Simulation summary

Ta/Ge (001) metal-semiconductor junction | r2SCAN with HSE06 band edges | electron Schottky barrier 0.54 eV | hole Schottky barrier 0.12 eV; vs expt.: Ta on Ge: Schottky barrier for electrons 0.552 eV (n-type, sputtered, no nitrogen)
Zr₂Pd/Si (111) metal-semiconductor junction | r2SCAN with HSE06 band edges (remark: this method failed its lab check) | electron Schottky barrier 0.29 eV | hole Schottky barrier 0.83 eV